Computed values

Q: What does r2SCAN give for AuScGe (space group P63mc, #186)?
A: The rms Fermi velocity is 2.57 10⁵ m/s.